According to ensemble Monte Carlo (on r2SCAN's valleys corrected by HSE06), Zn2GeS4 (I-42m, #121) (bands: hse06, direction: fastest, kelvin: 300, field: 100, length: 50) has an average electron velocity over the first 50 nm at 100 kV/cm of 1.18 10⁷ cm/s and an electron mobility parallel to the electric field (Monte Carlo) of 250 cm² V⁻¹ s⁻¹.